Formula, Space group, Theory, Calculated direct band gap [eV], Calculated Eg (with SOC) [eV]
CrYI₆, C2, HSE, 2.11, 1.65